formula; symmetry; case; method; remark; result
PdNiO2; No. 166; (0001) plane strained biaxially by -1%; PBEsol+DMFT; -; electronic heat capacity coefficient γ 24.844 mJ/(mol K²)
PdPtGeSi; No. 26; -; PBEsol+DMFT; -; electronic heat capacity coefficient γ 2.336 mJ/(mol K²)
LaCoSeO6; No. 149; -; r²SCAN+U; -; "vibrational entropy (50 K) 9.9 J/(mol K); vibrational entropy (100 K) 36.0 J/(mol K); vibrational entropy (200 K) 94.5 J/(mol K); vibrational entropy (298 K) 150.3 J/(mol K); vibrational entropy (600 K) 279.9 J/(mol K); vibrational entropy (1000 K) 387.9 J/(mol K)"
Sc3Mg2In3; No. 71; -; r2SCAN meta-GGA; -; "energy above hull 84 meV/atom; cohesive energy 3.18 eV/atom; states at Fermi level 0.55 per eV per atom; unenhanced Sommerfeld coefficient 10.40 mJ/(mol K²); density 4.88 g/cm³"
Ca2NiOsO6; P21/c; -; r²SCAN+U; -; "energy above hull 0.0 meV/atom; states at Fermi level 0.24 per eV per atom; unenhanced Sommerfeld coefficient 5.7 mJ/(mol K²); density 6.22 g/cm³; formation energy with spin-orbit coupling -2.180 eV/atom"
Ni4Pt4Ga; No. 139; -; r2SCAN meta-GGA; -; "energy above hull 13 meV/atom; cohesive energy 5.17 eV/atom; states at Fermi level 0.69 per eV per atom; unenhanced Sommerfeld coefficient 14.67 mJ/(mol K²); density 15.3 g/cm³; formation energy with spin-orbit coupling -0.246 eV/atom"
TiSnO3; No. 11; -; r²SCAN+rVV10; -; "vibrational entropy (50 K) 11.5 J/(mol K); vibrational entropy (100 K) 33.5 J/(mol K); vibrational entropy (200 K) 76.5 J/(mol K); vibrational entropy (298 K) 112.0 J/(mol K); vibrational entropy (600 K) 187.5 J/(mol K); vibrational entropy (1000 K) 248.5 J/(mol K)"
Zr5H8; No. 87; element: H; r²SCAN, harmonic; -; "ratio of the lowest phonon gap's upper edge to its lower (1 if there is no gap) by r2SCAN 4.28; zero-point energy by r2SCAN 144.2 meV per atom; vibrational entropy at 298 K by r2SCAN 174 J/(mol K); mean frequency of H's vibrations by r2SCAN 1158 cm⁻¹; mean force constant of H by r2SCAN 80 N/m; root-mean-square displacement of H along one axis at 0 K by r2SCAN 0.1222 Å"
amorphous Ti53Al47 oxide; -; -; r²SCAN+rVV10; a learned potential made the glass; "vibrational entropy at 300 K 1.82 k_B per atom; zero-point energy 82.2 meV/atom"
BaYAgTe3; No. 63; -; r²SCAN+rVV10; -; "isochoric heat capacity (50 K) 83.4 J/(mol K); isochoric heat capacity (100 K) 126.0 J/(mol K); isochoric heat capacity (200 K) 142.8 J/(mol K); isochoric heat capacity (298 K) 146.4 J/(mol K); isochoric heat capacity (600 K) 148.8 J/(mol K); isochoric heat capacity (1000 K) 149.4 J/(mol K)"
Zn4Al; No. 87; -; r2SCAN meta-GGA; -; "energy above hull 38 meV/atom; cohesive energy 1.86 eV/atom; states at Fermi level 0.28 per eV per atom; unenhanced Sommerfeld coefficient 3.35 mJ/(mol K²); density 6.49 g/cm³"
AlTaO4; No. 88; -; r2SCAN meta-GGA; -; "vibrational entropy (50 K) 4.2 J/(mol K); vibrational entropy (100 K) 18.0 J/(mol K); vibrational entropy (200 K) 54.0 J/(mol K); vibrational entropy (298 K) 89.4 J/(mol K); vibrational entropy (600 K) 172.8 J/(mol K); vibrational entropy (1000 K) 244.2 J/(mol K)"
La2Rh3Hg; R-3m; -; PBEsol+DMFT; -; electronic heat capacity coefficient γ 12.534 mJ/(mol K²)
(11-20)-oriented TiTaW surface; No. 156; d_slab = 4.5 Å; PBEsol+DMFT; -; electronic heat capacity coefficient γ 13.242 mJ/(mol K²)
RbBi(SCN)4; No. 18; -; r2SCAN meta-GGA; -; "vibrational entropy (50 K) 69 J/(mol K); vibrational entropy (100 K) 162 J/(mol K); vibrational entropy (200 K) 297 J/(mol K); vibrational entropy (298 K) 395 J/(mol K); vibrational entropy (600 K) 592 J/(mol K); vibrational entropy (1000 K) 753 J/(mol K)"
CsAsF6; No. 148; -; r2SCAN meta-GGA; -; "vibrational entropy (50 K) 48.8 J/(mol K); vibrational entropy (100 K) 100.0 J/(mol K); vibrational entropy (200 K) 175.2 J/(mol K); vibrational entropy (298 K) 233.6 J/(mol K); vibrational entropy (600 K) 356.0 J/(mol K); vibrational entropy (1000 K) 453.6 J/(mol K)"
Sc2Zr3Si4; No. 14; -; r2SCAN meta-GGA; -; "energy above hull 36 meV/atom; cohesive energy 5.74 eV/atom; states at Fermi level 0.60 per eV per atom; unenhanced Sommerfeld coefficient 12.69 mJ/(mol K²); density 4.63 g/cm³"
BaMn2C2; I4/mmm; (100) surface, 8.9 Å film; PBEsol+DMFT; -; electronic heat capacity coefficient γ 23.750 mJ/(mol K²)
RuCo2Al; Fm-3m; (110) surface, 6.1 Å film; PBEsol+DMFT; -; electronic heat capacity coefficient γ 70.04 mJ/(mol K²)
Hf2ZrTiO8; No. 44; -; DFT (PBEsol); -; "lowest optical phonon at the zone centre (negative if imaginary) 50.45 cm⁻¹; mean linear thermal expansion coefficient at 300 K 4.713 10⁻⁶/K; mean Grüneisen parameter at 300 K 1.153; heat capacity at constant pressure at 300 K 231.8 J/(mol K); entropy at 298.15 K 234.8 J/(mol K)"
La3Ga3Ge2; No. 63; -; r2SCAN meta-GGA; -; "energy above hull 68 meV/atom; cohesive energy 4.32 eV/atom; states at Fermi level 0.50 per eV per atom; unenhanced Sommerfeld coefficient 9.44 mJ/(mol K²); density 6.43 g/cm³"
(10-10)-oriented ScRu3Sn2 surface; No. 164; d_slab = 7.8 Å; PBEsol+DMFT; -; electronic heat capacity coefficient γ 12.990 mJ/(mol K²)
Cs2Y2Bi2S; I4/mmm; -; r²SCAN+rVV10; -; "energy above hull 0.0 meV/atom; cohesive energy 3.90 eV/atom; states at Fermi level 0.28 per eV per atom; unenhanced Sommerfeld coefficient 4.62 mJ/(mol K²); density 5.49 g/cm³; formation energy with spin-orbit coupling -1.265 eV/atom"
BaB12H12; No. 159; -; r2SCAN meta-GGA; -; "isochoric heat capacity (50 K) 38 J/(mol K); isochoric heat capacity (100 K) 62 J/(mol K); isochoric heat capacity (200 K) 125 J/(mol K); isochoric heat capacity (298 K) 220 J/(mol K); isochoric heat capacity (600 K) 410 J/(mol K); isochoric heat capacity (1000 K) 510 J/(mol K)"
ScAuIn; No. 190; -; r2SCAN meta-GGA; -; "energy above hull 0.0 meV/atom; cohesive energy 4.03 eV/atom; states at Fermi level 0.28 per eV per atom; unenhanced Sommerfeld coefficient 2.01 mJ/(mol K²); density 9.69 g/cm³; formation energy with spin-orbit coupling -0.777 eV/atom"
Ra4Au3; No. 12; -; r2SCAN meta-GGA; -; "energy above hull 8 meV/atom; cohesive energy 2.93 eV/atom; states at Fermi level 0.57 per eV per atom; unenhanced Sommerfeld coefficient 9.45 mJ/(mol K²); density 7.74 g/cm³; formation energy with spin-orbit coupling -0.609 eV/atom"
AgGaAl2; No. 166; -; r2SCAN meta-GGA; -; "energy above hull 45 meV/atom; cohesive energy 3.20 eV/atom; states at Fermi level 0.30 per eV per atom; unenhanced Sommerfeld coefficient 2.84 mJ/(mol K²); density 5.80 g/cm³"
SrSm2Al2O7; I4/mmm; -; r2SCAN meta-GGA; -; "vibrational entropy (50 K) 13 J/(mol K); vibrational entropy (100 K) 54 J/(mol K); vibrational entropy (200 K) 145 J/(mol K); vibrational entropy (298 K) 227 J/(mol K); vibrational entropy (600 K) 406 J/(mol K); vibrational entropy (1000 K) 551 J/(mol K)"
rock-salt YP; Fm-3m; -; PET-OMAD-S (machine-learned potential); -; "mean linear thermal expansion coefficient at 300 K 10.49 10⁻⁶/K; mean Grüneisen parameter at 300 K 1.684; heat capacity at constant pressure at 300 K 46.42 J/(mol K); entropy at 298.15 K 56.40 J/(mol K)"
Ba3CrO6; No. 36; -; r²SCAN, harmonic; -; "ratio of the lowest phonon gap's upper edge to its lower (1 if there is no gap) by r2SCAN 1.2; zero-point energy by r2SCAN 55.4 meV per atom; vibrational entropy at 298 K by r2SCAN 290 J/(mol K)"
Mg3Pt4Al7; No. 12; -; r2SCAN meta-GGA; -; "energy above hull 103 meV/atom; cohesive energy 4.53 eV/atom; states at Fermi level 0.32 per eV per atom; unenhanced Sommerfeld coefficient 10.5 mJ/(mol K²); density 7.29 g/cm³; formation energy with spin-orbit coupling -0.736 eV/atom"
Sc6Ge2SbTe3; C2/m; -; r2SCAN meta-GGA; -; "energy above hull 10 meV/atom; cohesive energy 4.66 eV/atom; states at Fermi level 0.24 per eV per atom; unenhanced Sommerfeld coefficient 6.7 mJ/(mol K²); density 5.27 g/cm³; formation energy with spin-orbit coupling -1.212 eV/atom"